* LaRhSn₃ [I4mm]: HSE06 cell volume 248.0 Å³, number of formula units Z 2, volume per atom 24.80 Å³
* PtSi [Pm-3m]: PET-OMat-S (machine-learned potential) cell volume (Z = 1) 29.07 Å³